{"formula": "Sc3TiB8", "sg": "P6/mmm", "xc": "r²SCAN", "energy of formation [eV/atom]": -0.94}
{"formula": "BaLaAgSe2S", "sg": "Cmcm", "case": "N on Se's site", "xc": "r²SCAN+rVV10 with HSE06 band edges", "remark": "further charges may be stable", "transition level above valence band (0/-1) [eV]": 0.70, "transition level below conduction band (0/-1) [eV]": 1.61}
{"formula": "ordered MnSe0.2Te0.8", "sg": "I-4m2, tetragonal", "case": "ferromagnetic (110) sheets with alternating magnetization", "xc": "PBEsol", "largest spin moment on one atom [μB]": 4.104, "energy relative to the ferromagnetic start [meV per Mn atom]": -239.1}
{"formula": "TiTa2Nb6", "sg": "P-31m, trigonal", "xc": "r²SCAN", "density of states within about 0.2 eV of the Fermi level [states/eV per atom]": 1.350}